formula, symmetry, case, theory, remark, result
Ge, -, C-C pair (C_Ge–C_Ge), HSE06, shallow levels aren't counted, highest charge state in which the defect is stable 0 e; lowest stable charge state q_min -3 e
GaP, -, Si-H pair (Si_Ga–H_i), HSE06, shallow levels aren't counted, highest charge state in which the defect is stable 2 e; lowest stable charge state q_min 0 e
cubic Sc2O3, Ia-3, Si-Si pair (Si_Sc–Si_Sc), HSE06, the host may rearrange around Si_Sc–Si_Sc(+4); shallow levels aren't counted, highest charge state in which the defect is stable 4 e
CdTe, -, As incorporated on the Te sublattice, HSE06, the host may rearrange around As_Te(+1); shallow levels aren't counted, highest charge state in which the defect is stable 1 e
tetragonal TiSrO3, -, Fe incorporated on the Ti sublattice, HSE06, "sensitive to the host's soft mode; the perfect host can distort, which the reference lacks; shallow levels aren't counted", highest charge state in which the defect is stable 1 e; lowest stable charge state q_min -2 e
wurtzite AlN, P63mc, Y on Al's site next to Zr on Al's site, HSE06, shallow levels aren't counted, highest charge state in which the defect is stable 1 e; lowest stable charge state q_min -1 e
β-Si3N4, -, Si-Si pair (Si_N–Si_N), HSE06, shallow levels aren't counted, highest charge state in which the defect is stable 2 e
zinc-blende InP, F-43m, C on P's site next to a vacancy of P, HSE06, shallow levels aren't counted, highest charge state in which the defect is stable 2 e; lowest stable charge state q_min 0 e